Simulation summary

- CaGeO3 (No. 140): DFT-r2SCAN unit-cell volume (Z = 4) 206.8 Å³, volume per atom 10.34 Å³
- NiZrAs (No. 189): DFT-r2SCAN cell volume (9 atoms) 139.3 Å³, volume per atom 15.48 Å³